Computed values

Q: What does DFT-PBEsol give for TiCrO$_{4}$ [Cmmm, orthorhombic]?
A: The unit cell volume is 118.5 Å³ and the number of atoms in the cell is 12.

Q: What does DFT (r2SCAN) give for octasulfur monoxide [Pca2$_{1}$, orthorhombic]?
A: The unit cell volume is 922.0 Å³ and the number of formula units Z is 4.

Q: What does MACE-MPA-0 (machine-learned potential) give for ZnNi2O4 [Imma] (remark: doubtful)?
A: The unit cell volume (28 atoms) is 286.4 Å³.

Q: What does DFT (r2SCAN) give for BaSr2(PO4)2 [R-3m]?
A: The unit cell volume (hexagonal axes, Z = 3) is 520.6 Å³ and the volume per atom is 13.35 Å³.

Q: What does PBE+U give for Ca$_{2}$Cr$_{2}$SiO$_{7}$ [P$\bar{4}$2$_{1}$m, tetragonal]?
A: The unit cell volume (Z = 2) is 324.7 Å³ and the volume per atom is 13.53 Å³.

Q: What does DFT (r2SCAN) give for SrCaMg$_{2}$In$_{2}$ [P$\bar{3}$m1, trigonal]?
A: The unit cell volume is 174.8 Å³ and the number of formula units Z is 1.

Task: estimate the DFT-PBE result for selenium [C2/m, monoclinic].
Answer: unit cell volume 138.4 Å³ and number of atoms in the cell 6

Task: estimate the PET-OMAD-S (machine-learned potential) result for CaAl$_{2}$La [Fm$\bar{3}$m, cubic].
Answer: unit cell volume 402.5 Å³ and number of atoms in the cell 16

Q: What does PBE+D3(BJ) give for H$_{4}$GaNF$_{4}$ [I4/mcm, tetragonal]?
A: The unit cell volume (40 atoms) is 363.1 Å³ and the volume per atom is 9.077 Å³.

Q: What does hybrid DFT (HSE06) give for SbGa$_{3}$P$_{3}$As [R3m, rhombohedral]?
A: The unit cell volume (hexagonal axes, Z = 3) is 557.9 Å³ and the volume per atom is 23.25 Å³.

Task: estimate the DFT (r2SCAN) result for BaZn$_{3}$Sn$_{3}$ [R$\bar{3}$m, rhombohedral].
Answer: unit cell volume (hexagonal axes, Z = 6) 1101 Å³ and volume per atom 26.22 Å³

Task: estimate the DFT (r2SCAN) result for TlIrOsO$_{6}$ [Imma, orthorhombic].
Answer: unit cell volume 509.0 Å³ and number of atoms in the cell 36

Task: estimate the PET-OMAD-S+D3(BJ) (machine-learned potential) result for NaLiHgSiSe$_{4}$ [I$\bar{4}$, tetragonal].
Answer: unit cell volume (16 atoms) 393.4 Å³ and volume per atom 24.59 Å³

Q: What does PET-OMat-S (machine-learned potential) give for Sr$_{2}$Pd$_{3}$ZnAl$_{4}$ [P$\bar{4}$m2, tetragonal]?
A: The unit cell volume is 206.5 Å³ and the number of formula units Z is 1.

Q: What does DFT (r2SCAN) give for PbZrO4 [P21212]?
A: The unit cell volume is 153.5 Å³ and the number of atoms in the cell is 12.

Task: estimate the r2SCAN+rVV10 result for CsBiBe2Br8 [R-3].
Answer: unit cell volume (hexagonal axes) 1085 Å³ and number of atoms in the cell 36

Q: What does DFT (r2SCAN) give for BaBiBO4 [C2/m]?
A: The unit cell volume is 438.5 Å³, the number of atoms in the cell is 28 and the volume per atom is 15.66 Å³.

Task: estimate the PET-OMat-S (machine-learned potential) result for Au$_{2}$CuAlTe$_{4}$ [Aem2, orthorhombic].
Answer: unit cell volume (32 atoms) 938.1 Å³

Q: What does rev-vdW-DF2 give for wolframite-type magnesium tungstate [P2/c, monoclinic]?
A: The unit cell volume (Z = 2) is 132.8 Å³ and the volume per atom is 11.07 Å³.

Task: estimate the SevenNet-l3i5 (machine-learned potential) result for BaGaF$_{5}$ [C2/c, monoclinic].
Answer: unit cell volume 499.3 Å³, number of atoms in the cell 28 and volume per atom 17.83 Å³

Task: estimate the DFT-PBEsol result for InBiO4 [P2/c].
Answer: unit cell volume 157.1 Å³ and number of formula units Z 2

Q: What does r2SCAN+U give for NiMnF4 [P21/c]?
A: The unit cell volume is 132.5 Å³, the number of formula units Z is 2 and the volume per atom is 11.04 Å³.

Task: estimate the PET-MAD-S 1.6 (machine-learned potential) result for LaY$_{5}$Sb$_{6}$ [C2/m, monoclinic].
Answer: unit cell volume 737.3 Å³ and number of atoms in the cell 24

Q: What does DFT (r2SCAN) give for TaCuTe2 [P21/m]?
A: The unit cell volume is 179.4 Å³ and the number of atoms in the cell is 8.

Task: estimate the MACE-MPA-0 (machine-learned potential) result for strontium titanate [P4mm, tetragonal].
Answer: unit cell volume 61.73 Å³ and number of atoms in the cell 5

Task: estimate the Stillinger-Weber (force field) result for Hg$_{2}$Zn$_{3}$S$_{4}$Se [R3m, rhombohedral].
Answer: unit cell volume (hexagonal axes) 672.8 Å³ and number of formula units Z 3

Q: What does MACE-MPA-0 (machine-learned potential) give for GeSiO$_{4}$ [Cc, monoclinic]?
A: The unit cell volume is 918.3 Å³, the number of formula units Z is 8 and the volume per atom is 19.13 Å³.

Q: What does DFT (r2SCAN) give for TiMoNiSi3 [Amm2]?
A: The unit cell volume is 163.4 Å³ and the number of atoms in the cell is 12.

Q: What does r2SCAN+D3(BJ) give for Mo$_{2}$W$_{2}$Se$_{7}$S [Cm, monoclinic]?
A: The unit cell volume is 484.3 Å³, the number of formula units Z is 2 and the volume per atom is 20.18 Å³.

Task: estimate the r2SCAN0 result for Li$_{2}$BeCl$_{4}$ [Pmn2$_{1}$, orthorhombic].
Answer: unit cell volume 299.2 Å³ and number of atoms in the cell 14

Task: estimate the r2SCAN+SOC result for CuAl$_{7}$ [Fmmm, orthorhombic].
Answer: unit cell volume (32 atoms) 490.9 Å³

Q: What does r2SCAN+rVV10 give for mercuric chloride [Pnma, orthorhombic]?
A: The unit cell volume (Z = 4) is 316.4 Å³.